First-principles data

Crystal; Space group; Functional; Result
Ba2RhAgGa; P4/nmm; r²SCAN; (ρλ)_max (worst transport axis) 65.1 ×10⁻¹⁶ Ω m²
CaIrGa₃Al; #51; r²SCAN; (ρλ)_max (worst transport axis) 35.1 ×10⁻¹⁶ Ω m²
VFe2; I4/mmm; r²SCAN; "(ρλ)_max (worst transport axis) 14.4 ×10⁻¹⁶ Ω m²; transport spin polarisation 15 %"
Sr2NiPtN; P4/mmm; r²SCAN; (ρλ)_max (worst transport axis) 106 ×10⁻¹⁶ Ω m²
Y₂Ni₅Cu₅; #47; r²SCAN; (ρλ)_max (worst transport axis) 16.2 ×10⁻¹⁶ Ω m²
CaCuGa; #12; r²SCAN; (ρλ)_max (worst transport axis) 22.4 ×10⁻¹⁶ Ω m²
NpGa₄; #74; r²SCAN; (ρλ)_max (worst transport axis) 34.7 ×10⁻¹⁶ Ω m²
Ba₃Sr₂Al₅Sn; #187; r²SCAN; (ρλ)_max (worst transport axis) 48.5 ×10⁻¹⁶ Ω m²
Sr₃Ag₂Al₄; #12; r²SCAN; (ρλ)_max (worst transport axis) 43.3 ×10⁻¹⁶ Ω m²
Zr₃TaFe₈; #160; r²SCAN; "(ρλ)_max (worst transport axis) 16.4 ×10⁻¹⁶ Ω m²; transport spin polarisation 9 %"
La₂Ir₂Pt₂P₃; #119; r²SCAN; (ρλ)_max (worst transport axis) 46.4 ×10⁻¹⁶ Ω m²
HfCuSiAs; #129; r²SCAN; (ρλ)_max (worst transport axis) 70.8 ×10⁻¹⁶ Ω m²
Ag5(SeO4)F2; Amm2; r²SCAN; (ρλ)_max (worst transport axis) 136 ×10⁻¹⁶ Ω m²
V₂Rh₃Pt₃; #187; r²SCAN; "(ρλ)_max (worst transport axis) 12.9 ×10⁻¹⁶ Ω m²; transport spin polarisation 14 %"
Pd₆Au₂Zn; #12; r²SCAN; (ρλ)_max (worst transport axis) 17.3 ×10⁻¹⁶ Ω m²
AgMg₅Se₆; #12; r²SCAN; (ρλ)_max (worst transport axis) 70.6 ×10⁻¹⁶ Ω m²